Computed values

With rSCAN, we obtain for the (010) surface of BeZnTe2 (Pna21) (16.5 Å film) (remark: doubtful: it includes the strain energy of another functional's geometry) an E_surf of 0.32 J/m².
With r2SCAN+rVV10 with HSE06 band edges, we obtain for Ni on Bi's site in BiIn3S4 (Cc) a zero-phonon line energy E_ZPL for capture of an electron by the defect with charge +2 of 0.85 eV, a relaxation energy E_rel (electron capture, initial charge +2) of 0.35 eV, an average phonon energy for electron capture in charge state +2 of 21 meV, a lower-bound estimate of the Huang–Rhys parameter S for electron trapping in charge state +2 of 16.9, a classical barrier for nonradiative electron capture in the +2 charge state of 0.17 eV and an emission peak energy for radiative electron capture in charge state +2 of 0.49 eV.
Calculations on Sc3YLa4Se8 (R-3m, No. 166) with DFT-r2SCAN yield a density of states at the Fermi level of 0.54 per eV per atom.
With r2SCAN+rVV10 with HSE06 band edges, we obtain for cubic LaAlO3 (110) with a GeSe (001) overlayer a valence band lineup (GeSe measured from LaAlO3) of 2.71 eV and a conduction band lineup (GeSe measured from LaAlO3) of -0.82 eV.
With r2SCAN+U, we obtain for MnNb3P6O24 (P1, No. 1) an electron effective mass me* at 2° to [011] of 2.2 m0, an electron effective mass me* at 11° to [01−1] of 11 m0 and an effective electron mass at 11° to the a* axis of 13 m0.
With DFT-HSE06, we obtain for holes in AlHo3C (Pm-3m, No. 221) a 900 K Seebeck coefficient when doped to 1e+18 carriers per cubic centimeter of -24 μV/K, a 900 K Seebeck coefficient when doped to 1e+19 carriers per cubic centimeter of -23 μV/K, a 900 K Seebeck coefficient when doped to 1e+20 carriers per cubic centimeter of -8 μV/K and a 900 K Seebeck coefficient when doped to 1e+21 carriers per cubic centimeter of 89 μV/K.
Calculations on Pb2SrS3 (P-3m1, No. 164) with AM05 yield a calculated direct gap Eg,dir of 1.197 eV.
Calculations on the hydrogen interstitial (H_i) in ordered W0.5Mo0.5S2 (Cmm2, No. 35) with r2SCAN+rVV10 with HSE06 band edges yield an emission FWHM at room temperature for hole capture in charge state 0 of 0.39 eV.
Calculations on Ti4N3S (P6_3/mmc, No. 194) with DFT-r2SCAN yield a width of the photon-energy range with hyperbolic dispersion of 0.00 eV and a mean imaginary dielectric constant ε₂ due to interband transitions at wavelengths of 800 to 2500 nm of 48.
With DFT-HSE06, we obtain for zinc on the aluminum site (Zn_Al) in melt-quenched amorphous Al25O62.5Si12.5 (site-averaged) (remark: this method missed its lab check; a learned potential made the glass; HSE06 spreads holes too much in silica; only 3 of 6 sites gave a value) a vertical charge transition level above the VBM, charge 0 to -1 of 2.65 eV and an energy separation from the vertical 0 → -1 level up to the conduction band edge of 3.09 eV.
With DFT-r2SCAN, we obtain for CdKRbH4 (Cmcm, No. 63) a hull distance of 17 meV/atom, a cohesive energy of 1.94 eV per atom and a ρ_calc of 2.80 g/cc.
With r2SCAN+rVV10, we obtain for BiSbTe3 (R3m, No. 160) a ⟨q_Bader⟩(Bi) of 0.75 e, a ⟨q_Bader⟩(Sb) of 0.62 e and a ⟨q_Bader⟩(Te) of -0.46 e.
With r2SCAN+U, we obtain for Ti3Mn5CaSr7O24 (Cm, No. 8) a Mn 3d orbital occupancy per atom of 4.8, an occupied Mn 3d band center relative to the valence band maximum of -4.32 eV, a Ti 3d orbital occupancy per atom of 2.0, an occupied Ti 3d band center relative to the valence band maximum of -3.50 eV, an O 2p orbital occupancy per atom of 5.1 and an occupied O 2p band center relative to the valence band maximum of -2.44 eV.
Calculations on FeBa3O5 (Pnma, No. 62) with DFT-HSE06 yield a calculated energy band gap of 1.41 eV.
Calculations on IrRe3 (Pm-3m, No. 221) with BEEF-vdW yield a B0 of 364 GPa.
With DFT-r2SCAN, we obtain for the (10-1) surface of In2SiTe6 (C2/c) an E_surf of 0.09 J/m².
With DFT-HSE06, we obtain for germanium on the titanium site (Ge_Ti) in melt-quenched amorphous O66.67Ti33.33 (remark: this method failed its lab check; a learned potential made the glass; the carrier often lies away from the defect) a σ[ε(+1/0)] over sites, level referenced to the VBM of 0.16 eV and a σ[ε(0/-1)] over sites, level referenced to the VBM of 0.09 eV.
With r2SCAN+rVV10 with HSE06 band edges, we obtain for P-3m1 Mg3Sb2(01-11) on P63/mmc Li3As(10-11), fit 4 a valence band lineup (Mg3Sb2 measured from Li3As) of 0.509 eV and a conduction band lineup (Mg3Sb2 measured from Li3As) of -0.0547 eV.
With rev-vdW-DF2, we obtain for Sn5S7 (P-3m1, No. 164) an average volume per atom of 23.4 Å³/atom.
Calculations on BiRu2O5 (Pnma) with r2SCAN+rVV10 yield a largest local moment of 0.13 μB, a saturation magnetization of 0.00 T and an absolute value of the spin polarization at EF of 0.00 %.
With DFT-r2SCAN, we obtain for ZnCoCa2C (P4/mmm, No. 123) a Co 3d orbital occupancy per atom of 7.8, an occupied Co 3d band centre relative to EF of -2.06 eV, a Zn 3d orbital occupancy per atom of 10, an occupied Zn 3d band centre relative to EF of -7.44 eV, a C 2p orbital occupancy per atom of 3.8 and an occupied C 2p band centre relative to EF of -2.90 eV.
With DFT-r2SCAN, we obtain for Cu2YbBaP2 (P-3m1, No. 164) a magnitude of ms(Yb) with SOC of 0.14 μB.
With DFT-r2SCAN, we obtain for AuCu4Er (F-43m, No. 216) an average volume per atom of 14.4 Å³/atom.
With DFT-r2SCAN, we obtain for AgAsF7 (Imma, No. 74) a K/G of 2.03, a longitudinal acoustic velocity of 2.28 km s⁻¹, a transverse sound velocity of 1.24 km s⁻¹, a Debye velocity of 1.39 km s⁻¹, a θ_Debye of 166 K and a κL,min of 0.43 W/(m·K).
With r2SCAN+rVV10, we obtain for Bi3Ca5F (I4/mcm, No. 140) a principal component of the electric field gradient at the fluorine site of 0.36 ×10²¹ V/m² and an asymmetry parameter of the electric field gradient at F of 0.00.
With DFT-HSE06, we obtain for fluorine on the oxygen site (F_O) in ScYO3 (Ibca, No. 73) (Wyckoff site 16f, x = 0.11, y = 0.15, z = 0.87) a (0/+1) CTL above the VBM of 4.85 eV, a donor ionization energy (0/+1) of 0.79 eV, an acceptor ionization energy (-1/0) of 5.22 eV and a (-1/0) CTL below the CBM of 0.41 eV.
With rSCAN, we obtain for LiCsSe (P4/nmm, No. 129) a Debye temperature (elastic) of 186.1 K.
Calculations on the Al2B3P4As (11-20) surface (R3m, No. 160) (film 3.5 angstroms in thickness) with DFT-HSE06 yield a calculated direct gap Eg,dir of 1.680 eV.
Calculations on TiPuF7 (P2_1, No. 4) with DFT-r2SCAN yield an effective mass of electrons of 5.10 m0.
Calculations on SnCd5S4Se2 (P-3m1, No. 164) with DFT-r2SCAN (remark: without LO-TO splitting) yield a top zone-centre optical mode of 258 cm⁻¹.
Calculations on ordered Mg1.5Zn4.5Ga (Immm, No. 71) with DFT-r2SCAN yield an elastic shear modulus of 22.2 GPa, a Young's modulus of elasticity of 60.3 GPa, a Poisson's ratio of 0.36, a ρ_calc of 5.82 g/cc, a bulk modulus of 70.2 GPa and an A^U of 0.71.
With DFT-r2SCAN, we obtain for Zn11NiSr (C2/m, No. 12) a density of states at the Fermi level of 0.39 per eV per atom.